DFT results

- Pb3GeSe4 [R-3m]: HISS (remark: doubtful: it includes the strain energy of another functional's geometry) configurational energy (Pm ordering taken as zero) -5.381 meV per atom